Calculated properties

HSE predicts that IrNiGeSi [No. 26] has a volume of the conventional unit cell of 109.6 Å³, a number of formula units Z of 2 and a volume per atom of 13.70 Å³.